Task: estimate the DFT-PBEsol result for orthorhombic Au3AgIn3Sn2 in C2221.
Answer: unit-cell volume 827.9 Å³ and number of atoms in the cell 36

Q: What does DFT-PBEsol give for Zr3PdZn2 in P4/mmm?
A: The unit-cell volume is 107.4 Å³, the number of atoms in the cell is 6 and the volume per atom is 17.91 Å³.

Task: estimate the DFT-r2SCAN result for tetragonal Rb2CdTiO4 in I-4.
Answer: unit-cell volume 297.4 Å³ and number of formula units Z 2

Q: What does DFT-r2SCAN give for orthorhombic Mn6CoRu in Cmmm?
A: The unit-cell volume is 215.4 Å³ and the number of atoms in the cell is 16.

Task: estimate the DFT-r2SCAN result for tetragonal TlAg2VS4 in I-42m.
Answer: unit-cell volume (Z = 2) 375.5 Å³

Q: What does DFT-r2SCAN give for BaSrAuAg in F-43m?
A: The unit-cell volume is 491.4 Å³ and the number of formula units Z is 4.

Task: estimate the DFT-r2SCAN result for monoclinic Sr2CuNiN2 in P21/m.
Answer: unit-cell volume 217.0 Å³ and number of formula units Z 2

Q: What does DFT-PBEsol give for tetragonal Cs2AlH5 in P4/mmm?
A: The unit-cell volume (8 atoms) is 151.2 Å³ and the volume per atom is 18.90 Å³.

Task: estimate the DFT-PBEsol result for rhombohedral Mg3Ag12Cd3Al2 in R32.
Answer: unit-cell volume (hexagonal axes) 1052 Å³ and number of formula units Z 3

Q: What does WC give for L10 NiZn?
A: The unit-cell volume (Z = 1) is 23.08 Å³.

Q: What does DFT-HSE06 give for monoclinic InAlPSb in P21/m?
A: The unit-cell volume is 181.7 Å³, the number of formula units Z is 2 and the volume per atom is 22.72 Å³.

Q: What does GFN1-xTB (tight binding) give for tetragonal ordered Zr0.25Ti0.75N in I4/mmm?
A: The unit-cell volume is 301.9 Å³, the number of atoms in the cell is 32 and the volume per atom is 9.436 Å³.